First-principles data

Formula  Symmetry  Theory  Formation energy relative to the convex hull [meV atom⁻¹]  Cohesive energy [eV per atom]  D(EF) [per eV per atom]  Bare Sommerfeld coefficient [mJ/(mol K²)]  ρ [g cm⁻³]
AgSi₃Sr₂Zn₄  P4̄m2  DFT (r2SCAN)  48  2.95  0.30  7.1  5.38